* Zr2TeS3 (C2/m), at 300 K: r2SCAN+rVV10 frequency at 50% cumulative lattice thermal conductivity 40 cm^-1, frequency at 90% cumulative lattice thermal conductivity 108 cm^-1